First-principles data

- MgPd6Ag5 [Cmmm]: r2SCAN average volume per atom 15.9 Å3/atom
- Pb$_{2}$MnPuO$_{6}$ [C2/m]: HSE06 largest unsigned sphere-projected magnetic moment among manganese sites 3.33 μ_B, largest unsigned sphere-projected magnetic moment among plutonium sites 2.68 μ_B, largest unsigned sphere-projected magnetic moment among oxygen sites 0.14 μ_B
- NdBi$_{2}$O$_{4}$I [P4/mmm], V$_{\mathrm{I}}$, growth conditions most conducive to defect formation: r2SCAN with HSE06 band edges E$_{form}$ at the VBM (q = +1) -1.55 eV, E$_{form}$ at the VBM (q = 0) 0.49 eV
- FeCl2F2 [Cmmm]: r2SCAN+U+rVV10 spacing between the uppermost valence band and the next one of like spin 0.02 eV
- Mg$_{2}$(SeO$_{3}$)F$_{2}$ [Pnma], S$_{\mathrm{F}}$: DD-RSH-CAM (remark: further charges may be stable) (+2/+3) triple donor level above the valence band 2.05 eV, (+2/+3) triple donor level below the conduction band 7.08 eV, (+1/+2) double donor level above the valence band 2.67 eV, (+1/+2) double donor level below the conduction band 6.46 eV, (0/+1) donor level above the valence band 3.29 eV, (0/+1) donor level below the conduction band 5.84 eV
- (100) B19 TiAu surface [Pmma], 9.2 Å thick film: HSE12s (remark: doubtful: the cells may be in different spin or electronic states, so their differences needn't come from the stated change) vacuum work function 4.06 eV
- SbO(AsO$_{4}$) [P2$_{1}$2$_{1}$2$_{1}$], As$_{\mathrm{Sb}}$: r2SCAN with HSE06 band edges zero-phonon line for electron capture in charge state +1 2.88 eV, relaxation energy for electron capture in charge state +1 1.31 eV, mean phonon energy E$_{ph}$ for capture of an electron by the +1 charge state 59 meV, lower bound on the electron–phonon coupling strength (Huang–Rhys S) for electron capture at defect charge +1 22.2, classical barrier for electron capture by multiphonon emission at a center of charge +1 0.47 eV, luminescence peak if a centre of charge +1 captures an electron radiatively 1.57 eV
- Hf$_{2}$GaTe [Cmcm]: r2SCAN+rVV10 distance between nearest gallium atoms 2.43 angstrom, d$_{NN}$(Hf–Ga) 2.69 angstrom, d$_{NN}$(Hf–Te) 2.91 angstrom
- bismuthinite (Bi$_{2}$S$_{3}$) [Pnma], Bi$_{\mathrm{i}}$: r2SCAN+rVV10 with HSE06 band edges emission bandwidth at 300 K for hole capture by a center of charge +1 0.29 eV
- Pb$_{7}$S$_{5}$SeTe [Cm], neutral V$_{\mathrm{Pb}}$ (site 4 of 7), 42 atoms per supercell: HSE06 computed widest gap in the density of states around E$_{F}$ 0.922 eV, computed occupied-unoccupied gap 0.000 eV
- α-YSF [P4/nmm], at 600 kelvin: r2SCAN phonon thermal conductivity 2.7 W m⁻¹ K⁻¹, isotopically pure lattice thermal conductivity 2.7 W m⁻¹ K⁻¹, phonon thermal conductivity κ$_{ph}$ in grains of size 100 nm 2.4 W m⁻¹ K⁻¹, lattice thermal diffusivity 1.1 mm²/s, volumetric specific heat at constant volume 2.48 MJ/(m³ K), C$_{v}$-weighted anharmonic phonon linewidth as % of frequency 4.6
- Ca$_{2}$ScNbO$_{6}$ [C2/m]: r2SCAN average volume per atom 12.3 Å3/atom
- LaY$_{3}$Sb$_{2}$Se$_{2}$ [Pm], biaxial ε$_{∥}$ = -1.5%, (100) plane: PBEsol DOS within ~0.2 eV of E$_{F}$ 0.410 states/eV per atom, strain energy per atom 3.609 meV/atom, average in-plane stress (σ$_{xx}$ + σ$_{yy}$)/2 (tensile > 0) -1.454 GPa
- CaAu$_{2}$Sn$_{2}$ [C2/m]: HSE12s computed band gap 0.00 eV
- LaNb$_{4}$O$_{6}$ [P4/mmm]: r2SCAN (remark: has imaginary modes; without LO-TO splitting) top zone-centre optical mode 674 cm^-1
- Mo$_{7}$C$_{6}$ [Imm2]: PBEsol bulk modulus B 349 GPa
- CsBrCl [I4/mmm]: r2SCAN+rVV10 n(Cs 5p) per atom summed over filled states 6.0, cesium 5p band centre (filled states only, valence band top at zero) -6.19 eV, n(Br 4p) per atom summed over filled states 5.1, bromine 4p band centre (filled states only, valence band top at zero) -1.79 eV, n(Cl 3p) per atom summed over filled states 5.7, chlorine 3p band centre (filled states only, valence band top at zero) -0.74 eV
- Al(OH)$_{2}$At·2H$_{2}$O [C2/c]: r2SCAN+rVV10 electron DOS effective mass 0.34 m₀, electron effective density of states (Nc) at 300 K 5e+18 cm⁻³, energy separation between the two lowest conduction bands 1.96 eV, valence-band hole effective mass 6.2 m₀, m$_{dh}$* 11 m₀, valence-band effective DOS at 300 K 9.7e+20 cm⁻³
- In3Al2AsSb4 [R3m], on the lattice of In3Ga2AsSb4: r2SCAN mean nearest-neighbour distance 2.669 angstrom, average Al-site bond length (4 nearest neighbors) 2.670 angstrom
- BN [P63/mmc], P migration by the vacancy mechanism, hexagonal, on N's site, paired with a vacancy of N, charge +1: HSE06 migration energy in the (0 0 1) plane 5.49 eV, maximum saddle-point energy of jumps in which the solute moves 4.90 eV
- Ba$_{2}$PbF$_{6}$ [Immm], biaxial ε$_{∥}$ = +0.8%, (010) plane: SevenNet-l3i5+D3(BJ) (machine-learned potential) lowest optical phonon frequency at Γ (imaginary shown as negative) -28.35 cm^-1
- Zn$_{0.625}$Hg$_{0.375}$Te/MgTe interface on MgTe(001): HSE06 + spin-orbit coupling ΔE$_{c}$ (MgTe relative to Zn0.625Hg0.375Te) 1.214 eV, ΔE$_{v}$ (Zn0.625Hg0.375Te relative to MgTe) 1.015 eV, computed energy gap of Zn0.625Hg0.375Te 0.773 eV, computed energy gap of MgTe 3.003 eV
- BaSr$_{9}$Be$_{4}$Ti$_{2}$N$_{12}$ [P4/nmm]: r2SCAN elastic shear modulus 31 GPa, Young's modulus of elasticity 83 GPa
- K$_{4}$CuIn$_{5}$Se$_{10}$ [I$\bar{4}$]: r2SCAN+rVV10 bulk modulus B 28 GPa